First-principles data

[r2SCAN+U] SrNiTeO6 (space group P312), at 600 K: phononic part of the thermal conductivity = 5.0 W/m·K, phonon thermal conductivity of the isotopically pure crystal = 5.1 W/m·K, lattice thermal conductivity at a crystallite size of 100 nm = 4.0 W/m·K, lattice thermal diffusivity = 1.8 mm²/s, volumetric heat capacity at constant volume = 2.86 MJ/(m³ K), anharmonic phonon line width in % of frequency (heat-capacity-weighted average) = 1.7
[LAK] USi2 (space group I41/amd): m_spin(U) = 2.26 μB
[r2SCAN] NbNa₂RbO₄ (space group I4̄2m): atomic volume = 16.8 Å3/atom
[r2SCAN + SOC] pyrochlore lutetium stannate, electrons: thermopower at 600 K for a doping level of 1e+18 cm⁻³ = -443 uV/K, thermopower at 600 K for a doping level of 1e+19 cm⁻³ = -250 uV/K, thermopower at 600 K for a doping level of 1e+20 cm⁻³ = -92 uV/K
[r2SCAN] PdZr₂Hf (space group P4/mmm): hafnium electric field gradient (Vzz) = 17.4 ×10²¹ V/m², EFG asymmetry (Hf) = 0.00, magnitude of e²qQ/h at the Hf site = 1419 MHz, maximum hafnium nuclear quadrupole resonance (NQR) frequency = 304 MHz, zirconium electric field gradient (Vzz) = 0.69 ×10²¹ V/m², EFG asymmetry (Zr) = 0.00
[PBEsol] V₂WTaC₄ (space group P2/m) (remark: without LO-TO splitting): highest phonon wavenumber at q = 0 (without LO–TO splitting) = 729 cm^-1
[r2SCAN+rVV10] GaScSr₂Te₅ (space group Cmc2₁), (010) surface plane, outermost layer ScTe, subsurface Te, from the bulk band edges: surface electron affinity (EA) = 4.31 eV
[r2SCAN+rVV10] BaSnO₃ (100) on ScPtSb (100): work of separation = 1.95 J m⁻², d_min (film–substrate) = 1.95 Å, interface dipole potential = -0.25 eV
[r2SCAN with HSE06 band edges] MoRh on top of amorphous HfO₂ (remark: a learned potential made the glass; doubtful): p-type Schottky barrier height = 3.675 eV
[r2SCAN+rVV10 with HSE06 band edges] RuAl (110)/corundum-type Al₂O₃ (112̄0) stack: n-type Schottky barrier height = 3.39 eV
[r2SCAN] BaPr2Sc2O7 (space group P42/mnm): rms vibrational amplitude of barium in the c direction at 298 K = 0.079 Å, u_rms,⊥c(Ba, 298 K) = 0.086 Å, rms vibrational amplitude of praseodymium in the c direction at 298 K = 0.060 Å, u_rms,⊥c(Pr, 298 K) = 0.069 Å, rms vibrational amplitude of scandium in the c direction at 298 K = 0.071 Å, u_rms,⊥c(Sc, 298 K) = 0.058 Å
[r2SCAN] Ti3NbRh4 (space group Pmma): width of the energy range where the principal components of Re ε differ in sign = 0.00 eV, ⟨ε2^inter⟩ (800–2500 nm) = 48